Simulation summary

r2SCAN+rVV10 run on AgInSSe (space group Cc, No. 9) finished: bulk over shear modulus = 3.99, longitudinal sound speed = 3.59 km/s, transverse sound speed = 1.56 km/s, mean sound speed = 1.76 km/s, Debye temperature = 177 K, minimum lattice thermal conductivity = 0.43 W/(m K)
LAK run on barium technetium oxide Ba2TcO4 (space group I4/mmm, No. 139) finished: density of states within about 0.2 eV of the Fermi level = 0.377 states/eV per atom